When orthorhombic CsK2LiCl4 (Cmcm, No. 63) is calculated with r²SCAN + spin-orbit coupling, the VB spin splitting is 0.00 meV, the valence-band spin-splitting coefficient α is 0.00 eV Å, the CB spin splitting is 0.00 meV and the conduction-band spin-splitting constant α is 0.00 eV Å. When CuSnSeF (P4/nmm) is calculated with r²SCAN + spin-orbit coupling, the VB spin splitting is 0.00 meV, the valence-band spin-splitting coefficient α is 0.00 eV Å, the CB spin splitting is 0.00 meV and the conduction-band spin-splitting constant α is 0.00 eV Å.